Simulation summary

When GeSi5C6 (P3m1) is calculated with PBEsol, the unit cell volume (Z = 1) is 128.0 Å³.

We ran PBEsol on CaSn2Te3 (P-3m1) and found that its unit cell volume is 189.2 Å³ and its number of atoms in the cell is 6.

We ran PET-MAD-S 1.6 (machine-learned potential) on Al2AsSb (P-4m2) and found that its unit cell volume (4 atoms) is 104.5 Å³ and its volume per atom is 26.13 Å³.

We ran r²SCAN+rVV10 on LaRh6Sb4 (P-6m2) and found that its unit cell volume is 200.8 Å³, its number of formula units Z is 1 and its volume per atom is 18.25 Å³.